Computed values

1. Cr2 Mn1 (Cmcm), (010) plane strained biaxially by +0.8%: PBEsol+DMFT electronic heat capacity coefficient 13.308 mJ/(mol K²)
2. Ca2Pd3Ag (P63/mmc): DFT-r2SCAN convex hull distance ΔE_hull 11 meV atom⁻¹, cohesive energy (E_coh) 3.83 eV atom⁻¹, total density of states (TDOS) at EF 0.39 per eV per atom, unenhanced Sommerfeld coefficient γ 5.58 mJ/(mol K²), theoretical density 7.21 g/cm³
3. Cu2 Ir1 Ni1 (I4/mmm), (100) plane strained biaxially by -2.4%: PBEsol+DMFT electronic heat capacity coefficient 20.924 mJ/(mol K²)
4. Ca1 O11 Ti5 (Pnma): DFT-r2SCAN S_vib(50 K) 12 J/(mol K), S_vib(100 K) 58 J/(mol K), S_vib(200 K) 182 J/(mol K), S_vib(298 K) 294 J/(mol K), S_vib(600 K) 546 J/(mol K), S_vib(1000 K) 750 J/(mol K)
5. Cu1 Ni7 (Fm-3m): DFT-r2SCAN convex hull distance ΔE_hull 28 meV atom⁻¹, cohesive energy (E_coh) 4.53 eV atom⁻¹, total density of states (TDOS) at EF 1.11 per eV per atom, unenhanced Sommerfeld coefficient γ 20.96 mJ/(mol K²), theoretical density 9.29 g/cm³
6. Ag1 Al4 (I4/m): DFT-r2SCAN convex hull distance ΔE_hull 66 meV atom⁻¹, cohesive energy (E_coh) 3.40 eV atom⁻¹, total density of states (TDOS) at EF 0.32 per eV per atom, unenhanced Sommerfeld coefficient γ 3.80 mJ/(mol K²), theoretical density 4.38 g/cm³
7. Fe1 Hf2 Pt1 (P4/mmm): DFT-r2SCAN convex hull distance ΔE_hull 86 meV atom⁻¹, cohesive energy (E_coh) 6.40 eV atom⁻¹, total density of states (TDOS) at EF 0.58 per eV per atom, unenhanced Sommerfeld coefficient γ 5.48 mJ/(mol K²), theoretical density 14.8 g/cm³, formation energy E_f calculated with spin–orbit coupling (SOC) -0.633 eV atom⁻¹
8. Ga2 Mo1 Rh3 (P4/mmm): DFT-r2SCAN convex hull distance ΔE_hull 16 meV atom⁻¹, cohesive energy (E_coh) 5.14 eV atom⁻¹, total density of states (TDOS) at EF 0.48 per eV per atom, unenhanced Sommerfeld coefficient γ 6.78 mJ/(mol K²), theoretical density 10.89 g/cm³
9. Al2 As1 Sb1 (I-42d): r2SCAN+rVV10 S_vib(50 K) 13.2 J/(mol K), S_vib(100 K) 38.8 J/(mol K), S_vib(200 K) 84.0 J/(mol K), S_vib(298 K) 118.0 J/(mol K), S_vib(600 K) 183.6 J/(mol K), S_vib(1000 K) 233.6 J/(mol K)
10. Mo1 Pd2 Rh1 (P4mm): DFT-r2SCAN convex hull distance ΔE_hull 50 meV atom⁻¹, cohesive energy (E_coh) 4.92 eV atom⁻¹, total density of states (TDOS) at EF 0.81 per eV per atom, unenhanced Sommerfeld coefficient γ 7.68 mJ/(mol K²), theoretical density 11.6 g/cm³
11. Al1 N2 Ru1 Ti4 (P-6m2): PBEsol+DMFT electronic heat capacity coefficient 13.752 mJ/(mol K²)
12. Sr2ZnOsO6 double perovskite: DFT-r2SCAN convex hull distance ΔE_hull 0.0 meV atom⁻¹, cohesive energy (E_coh) 5.18 eV atom⁻¹, total density of states (TDOS) at EF 0.42 per eV per atom, unenhanced Sommerfeld coefficient γ 9.9 mJ/(mol K²), theoretical density 7.09 g/cm³, formation energy E_f calculated with spin–orbit coupling (SOC) -2.158 eV atom⁻¹
13. Cl6 Cs2 Cu1 Pd1 (I4/mmm): r2SCAN+rVV10 convex hull distance ΔE_hull 8 meV atom⁻¹, cohesive energy (E_coh) 3.25 eV atom⁻¹, total density of states (TDOS) at EF 0.17 per eV per atom, unenhanced Sommerfeld coefficient γ 3.9 mJ/(mol K²), theoretical density 4.38 g/cm³
14. Ag2GaAlS4 (I-4): PET-OMAD-S (machine-learned potential) lowest Γ-point phonon frequency excluding acoustic modes (imaginary reported as negative) 35.20 cm^-1, mean linear thermal expansivity at 300 K 5.049 ppm/°C, Grüneisen parameter at 300 K 0.592, heat capacity at 300 K under constant pressure 179.52 J/(mol K), S_298.15 261.44 J/(mol K)
15. Co1 Ge1 Sr2 (R3m), +2% strain applied along the [0001] axis: PBEsol+DMFT electronic heat capacity coefficient 13.940 mJ/(mol K²)
16. Cr1 Cu1 K1 S1 Se2 (P21/m): DFT-r2SCAN convex hull distance ΔE_hull 18 meV atom⁻¹, cohesive energy (E_coh) 3.58 eV atom⁻¹, total density of states (TDOS) at EF 0.28 per eV per atom, unenhanced Sommerfeld coefficient γ 3.90 mJ/(mol K²), theoretical density 4.34 g/cm³